Simulation summary

Task: estimate the r2SCAN shifted to the HSE06 gap result for orthorhombic ZnRhF7 (space group Imma).
Answer: RI (long-wavelength limit) 1.80, electronic dielectric constant 3.25, 589 nm refractive index 2.00, Δn (long-wavelength limit) 0.118, birefringence at 589 nm 0.134 and threshold energy for direct absorption of 1 per micrometer 2.23 eV

Task: estimate the r2SCAN+rVV10 shifted to the HSE06 gap result for trigonal ordered W0.25Mo0.75Se0.5S1.5 (space group P3m1).
Answer: RI (long-wavelength limit) 3.49, electronic dielectric constant 12.2, 589 nm refractive index 4.45, Δn (long-wavelength limit) 0.778, birefringence at 589 nm 1.737 and threshold energy for direct absorption of 1 per micrometer 1.94 eV

Task: estimate the r2SCAN+rVV10 shifted to the HSE06 gap result for monoclinic C13H9Cu2IN4 (space group P21/m).
Answer: RI (long-wavelength limit) 2.08, electronic dielectric constant 4.31, 589 nm refractive index 2.23, Δn (long-wavelength limit) 0.536, birefringence at 589 nm 0.649 and threshold energy for direct absorption of 1 per micrometer 2.58 eV

Task: estimate the r2SCAN+rVV10 shifted to the HSE06 gap result for Na3LiPa2Te6 (space group C2/m).
Answer: RI (long-wavelength limit) 2.44, electronic dielectric constant 5.96, 589 nm refractive index 2.63, Δn (long-wavelength limit) 0.134, birefringence at 589 nm 0.186 and threshold energy for direct absorption of 1 per micrometer 2.26 eV

Q: What does r2SCAN+U shifted to the HSE06 gap give for KZnCrF6 (space group P-31c)?
A: The RI (long-wavelength limit) is 1.44, the electronic dielectric constant is 2.06, the 589 nm refractive index is 1.44, the Δn (long-wavelength limit) is 0.021, the birefringence at 589 nm is 0.022 and the V-number is 76.

Task: estimate the r2SCAN shifted to the HSE06 gap+SOC result for tetragonal Cs4AuBrF2 (space group I4/mmm).
Answer: RI (long-wavelength limit) 1.76, electronic dielectric constant 3.11, 589 nm refractive index 1.84, Δn (long-wavelength limit) 0.016, birefringence at 589 nm 0.022 and V-number 13

Task: estimate the r2SCAN+rVV10 shifted to the HSE06 gap result for Rb2Mn3Se4 (space group Ibam).
Answer: RI (long-wavelength limit) 2.18, electronic dielectric constant 4.74, 589 nm refractive index 2.29, Δn (long-wavelength limit) 0.063, birefringence at 589 nm 0.078 and V-number 14

Task: estimate the r2SCAN shifted to the HSE06 gap result for orthorhombic BaCu2GeS4 (space group I222).
Answer: RI (long-wavelength limit) 2.38, electronic dielectric constant 5.68, 589 nm refractive index 2.54, Δn (long-wavelength limit) 0.105, birefringence at 589 nm 0.141 and threshold energy for direct absorption of 1 per micrometer 2.68 eV

Q: What does r2SCAN shifted to the HSE06 gap give for monoclinic RbHg3F7 (space group C2/m)?
A: The RI (long-wavelength limit) is 1.69, the electronic dielectric constant is 2.86, the 589 nm refractive index is 1.72, the Δn (long-wavelength limit) is 0.044, the birefringence at 589 nm is 0.053 and the V-number is 27.

Q: What does r2SCAN shifted to the HSE06 gap give for Ba7Sc6Al2O19 (space group P63/mmc)?
A: The RI (long-wavelength limit) is 1.94, the electronic dielectric constant is 3.75, the 589 nm refractive index is 1.97, the Δn (long-wavelength limit) is 0.050, the birefringence at 589 nm is 0.056 and the V-number is 36.

Task: estimate the r2SCAN shifted to the HSE06 gap result for Cs2HfTe3O12 (space group R-3m).
Answer: RI (long-wavelength limit) 1.86, electronic dielectric constant 3.47, 589 nm refractive index 1.90, Δn (long-wavelength limit) 0.042, birefringence at 589 nm 0.048 and V-number 33

Q: What does r2SCAN+rVV10 shifted to the HSE06 gap give for C10H10F2O6 (space group P-1)?
A: The RI (long-wavelength limit) is 1.59, the electronic dielectric constant is 2.53, the 589 nm refractive index is 1.61, the Δn (long-wavelength limit) is 0.078, the birefringence at 589 nm is 0.083 and the V-number is 56.